compound  space group  theory  result
CoAu2InO6  C2/c  r2SCAN+U  unit cell volume (Z = 4) 457.6 Å³
Mg3Rh2Sb4  P-3m1  r2SCAN+rVV10  unit cell volume 1407 Å³; number of atoms in the cell 63
Sc6FeGa2  P-62m  r2SCAN  unit cell volume 185.5 Å³; number of formula units Z 1
La2PdSi  Amm2  SevenNet-0 (machine-learned potential)  unit cell volume (Z = 2) 210.8 Å³